First-principles data

HgSnF6 (P-1, No. 2) | r2SCAN | formation energy -2.3 eV/atom
BaNd2Ti3O10 (P21/m) | PBE+D3 | formation energy -3.3 eV/atom
BeSiAsP (Cc, No. 9) | r2SCAN+rVV10 | formation energy -0.4 eV/atom
V3B7 (P6/m, No. 175) | r2SCAN | formation energy -0.7 eV/atom
ThFe2Si2 (I4/mmm, No. 139) | r2SCAN | formation energy -0.5 eV/atom
UFeS3 (Cmcm) | SevenNet-0 (machine-learned potential) | formation energy -1.0 eV/atom
Tl2NpTe2O8 (P-1, No. 2) | r2SCAN+U | formation energy -1.7 eV/atom
MgIr4B4 (P42/nmc, No. 137) | r2SCAN | formation energy -0.3 eV/atom
FeCo5Ga4 (P4/mmm, No. 123) | r2SCAN | formation energy -0.2 eV/atom
ScxZr1−xN (x = 0.733) (Fm-3m, No. 225), random solid solution | r2SCAN | formation energy -2.2 eV/atom
NpO(SO4) (C2/c, No. 15) | r2SCAN+U | formation energy -2.4 eV/atom
Cs2CdGe3S8 (P212121, No. 19) | revPBE (remark: it relaxed far from the starting structure) | formation energy -0.7 eV/atom
ordered Hf0.5Zr0.5TiCN (C2/m, No. 12) | SevenNet-0 (machine-learned potential) | formation energy -1.3 eV/atom
δ-Y2S3 (P21/m) | rVV10 | formation energy -2.2 eV/atom; vs experimental value: formation enthalpy = -1180 kJ/mol, or -2.446 eV/atom (298 K)
BaPd6As2 (P4/mmm, No. 123) | r2SCAN | formation energy -0.5 eV/atom
C10H8CuN2O6V2 (P-1) | r2SCAN+rVV10 | formation energy -0.7 eV/atom